Simulation summary

RbF3 (R-3m) by r²SCAN+rVV10 => total (electronic + ionic) dielectric constant 6